First-principles data

formula, space group, theory, result
NaSrTeI, R3m, PBEsol, "n_avg (long-wavelength limit, mean over directions) 2.152; optical anisotropy Δn (ne − no) -0.074"
Na₅CuO₂Te, P4/mmm, PBEsol, "n_avg (long-wavelength limit, mean over directions) 1.994"
NaAlS₂, R3m, PBEsol, "n_avg (long-wavelength limit, mean over directions) 2.303; optical anisotropy Δn (ne − no) -0.264"